Calculated properties

Crystal, Functional, Remark, n-type barrier height [eV], p-type barrier height [eV]
Im-3m Ta(110) on I4/mcm TlSe(110), r2SCAN+rVV10 with HSE06 band edges, this method failed a lab check: a barrier's change between two metals on one substrate, -0.00710, 0.530